Crystal & Symmetry & Functional & Remark & Result \\
\hline
Au2Pd2SnBi & #63 & PET-OMat-S (machine-learned potential) & - & shear modulus (Hill average) 19.48 GPa; Young's modulus (Hill average) 54.51 GPa; Poisson's ratio (Hill average) 0.399; longitudinal speed of sound in a polycrystal 3.045 km/s; transverse speed of sound in a polycrystal 1.246 km/s; elastic Debye temperature 153.1 K \\
ordered Mg0.8Cd0.2O & #12 & PET-MAD-S 1.6 (machine-learned potential) & - & shear modulus (Hill average) 101.7 GPa; Young's modulus (Hill average) 249.0 GPa; Poisson's ratio (Hill average) 0.224; longitudinal speed of sound in a polycrystal 7.745 km/s; transverse speed of sound in a polycrystal 4.621 km/s; elastic Debye temperature 704.6 K \\
Al2Ga2GeSb2Te & C2 & HISS+SOC & - & shear modulus (Hill average) 36.13 GPa; Young's modulus (Hill average) 89.79 GPa; highest zone-centre vibration of the computed cell 367.8 cm⁻¹; energy of mixing from Ga4GeSb2Te and Al4GeSb2Te in the I-42m structure 1.920 meV/atom; Poisson's ratio (Hill average) 0.243; longitudinal speed of sound in a polycrystal 4.708 km/s \\
CrCo & #221 & r²SCAN & doubtful & shear modulus (Hill average) 70.58 GPa; Young's modulus (Hill average) 179.4 GPa; Poisson's ratio (Hill average) 0.271; longitudinal speed of sound in a polycrystal 5.429 km/s; transverse speed of sound in a polycrystal 3.043 km/s; elastic Debye temperature 439.4 K \\
MgCd2HgS4 & I-42m & MACE-MPA-0 (machine-learned potential) & - & shear modulus (Hill average) 15.60 GPa; Young's modulus (Hill average) 42.44 GPa; elastic constant C11 60.10 GPa; elastic constant C12 45.29 GPa; elastic constant C13 45.57 GPa; elastic constant C33 62.03 GPa \\
SrGeBr6 & #225 & r²SCAN & - & shear modulus (Hill average) 6.32 GPa; Young's modulus (Hill average) 17.18 GPa; elastic constant C11 50.89 GPa; elastic constant C12 4.99 GPa; elastic constant C44 1.58 GPa \\
LuCuO3 & #62 & MACE-MPA-0 (machine-learned potential) & - & shear modulus (Hill average) 42.14 GPa; Young's modulus (Hill average) 111.1 GPa; Poisson's ratio (Hill average) 0.319; longitudinal speed of sound in a polycrystal 4.289 km/s; transverse speed of sound in a polycrystal 2.212 km/s; elastic Debye temperature 331.1 K \\
FeCo2Ga3 & #123 & SevenNet-0 (machine-learned potential) & - & shear modulus (Hill average) 54.86 GPa; Young's modulus (Hill average) 146.4 GPa; elastic constant C11 187.5 GPa; elastic constant C12 133.9 GPa; elastic constant C13 125.9 GPa; elastic constant C33 178.7 GPa \\
Ti4MgSiC2 & #187 & PET-OMAD-S (machine-learned potential) & - & shear modulus (Hill average) 72.73 GPa; Young's modulus (Hill average) 180.1 GPa; elastic constant C11 248.1 GPa; elastic constant C12 71.25 GPa; elastic constant C13 50.28 GPa; elastic constant C33 202.2 GPa \\
MoIr4Cu3Al4 & #5 & PET-OMat-S (machine-learned potential) & - & shear modulus (Hill average) 72.93 GPa; Young's modulus (Hill average) 193.6 GPa; Poisson's ratio (Hill average) 0.327; longitudinal speed of sound in a polycrystal 4.972 km/s; transverse speed of sound in a polycrystal 2.519 km/s; elastic Debye temperature 348.8 K \\
CdZn3Se3Te & Imm2 & PET-MAD-S 1.6+D3(BJ) (machine-learned potential) & - & shear modulus (Hill average) 23.56 GPa; Young's modulus (Hill average) 61.89 GPa; highest zone-centre vibration of the computed cell 213.5 cm⁻¹; energy relative to the R3m order 3.080 meV/atom; Poisson's ratio (Hill average) 0.313; longitudinal speed of sound in a polycrystal 3.949 km/s \\
La2S2Po & #164 & PBEsol & - & shear modulus (Hill average) 23.98 GPa; Young's modulus (Hill average) 63.06 GPa; elastic constant C11 86.20 GPa; elastic constant C12 51.13 GPa \\